DFT results

LaCu2Ni3 in P6/mmm; PBEsol; unit-cell volume 84.96 Å³; number of atoms in the cell 6
Sn2PbZrO6 in Fm-3m; r2SCAN; unit-cell volume 585.9 Å³; number of atoms in the cell 40
ScP in F4̄3m, No. 216; r2SCAN; unit-cell volume 207.7 Å³; number of atoms in the cell 8
NbO2 in C2/m; r2SCAN; unit-cell volume 325.0 Å³; number of formula units Z 8; volume per atom 13.54 Å³
Sn₃MoO₆ in P2₁/c, No. 14; r2SCAN+rVV10; unit-cell volume 1164 Å³; number of atoms in the cell 80; volume per atom 14.55 Å³
face-centered cubic Hf; PBE; unit-cell volume (4 atoms) 90.21 Å³; volume per atom 22.55 Å³
WRh₂Ni in I4/mmm, No. 139; PBEsol; unit-cell volume 105.7 Å³; number of atoms in the cell 8
Cu₂NiSiTe₄ in I4̄2m, No. 121; HSE06; unit-cell volume (16 atoms) 414.4 Å³; volume per atom 25.90 Å³